Simulation summary

crystal	space group	theory	result
TiPt₃Al₂	#47	r2SCAN	unit cell volume (12 atoms) 177.7 Å³
ordered Zr₀.₅Ti₀.₅O₂	#65	PET-OMAD-S (machine-learned potential)	cell volume V (12 atoms) 138.0 Å³
Au₃Ag	#139	PBEsol	volume of the conventional unit cell 135.1 Å³; number of atoms in the cell 8
CoIr3Ge2Si2	P4mm	PBEsol	conventional cell volume (Z = 1) 110.4 Å³
Li₂MgCd₄SiTe₈	#119	r2SCAN+rVV10	unit cell volume 1037 Å³; number of atoms in the cell 32
Pb3S2Se	I4/mmm	MACE-MPA-0 (machine-learned potential)	cell volume V 339.6 Å³; number of atoms in the cell 12
CaZn₂	#194	PBE	cell volume V (Z = 4) 243.4 Å³
Ni₃Fe	#166	SevenNet-0 (machine-learned potential)	cell volume V (hexagonal axes, Z = 3) 131.4 Å³; volume per atom 10.95 Å³
ZnIn2SnP4	I-42m	PET-OMat-S (machine-learned potential)	cell volume (Z = 2) 397.2 Å³; volume per atom 24.82 Å³
ScNiSi₃	#65	PBE	unit cell volume 305.4 Å³; number of atoms in the cell 20
Cu₅Sn₃	#187	PBEsol	volume of the unit cell (Z = 1) 131.3 Å³; volume per atom 16.42 Å³
LaPtGe3	P2/m	MACE-MPA-0 (machine-learned potential)	unit cell volume (10 atoms) 212.6 Å³
PdNiSi₄	#166	LDA	unit cell volume (hexagonal axes, 18 atoms) 255.6 Å³; volume per atom 14.20 Å³
Rb₂AgCuTe₂	#187	r2SCAN	unit cell volume 198.0 Å³; number of atoms in the cell 6
C₃Si₇	#44	PET-OMAD-S (machine-learned potential)	cell volume V (Z = 2) 270.8 Å³
SrGePN₃	#33	r2SCAN+rVV10	conventional cell volume (24 atoms) 322.3 Å³
Cu₃Nb₂O₈	#2	r2SCAN+U	cell volume V 149.8 Å³; number of atoms in the cell 13
ScCoGe	#189	r2SCAN	volume of the unit cell (Z = 3) 140.5 Å³
PdSe₆Br₂	#2	optB86b-vdW	unit cell volume 236.1 Å³; number of formula units Z 1
C2H8N4O3	P21/c	PET-OMat-S+D3(BJ) (machine-learned potential)	volume of the unit cell 575.8 Å³; number of formula units Z 4; volume per atom 8.468 Å³
Nb₃MoCo₃	#183	PET-OMat-S (machine-learned potential)	unit cell volume 100.8 Å³; number of formula units Z 1
CdSnZnO₃	#11	SevenNet-l3i5 (machine-learned potential)	unit cell volume (12 atoms) 176.8 Å³
Si2Se3	R-3c	r2SCAN+rVV10	conventional cell volume (hexagonal axes, Z = 12) 1576 Å³
InMgF3	Pm-3m	HSE06	cell volume V 68.73 Å³; number of atoms in the cell 5; volume per atom 13.75 Å³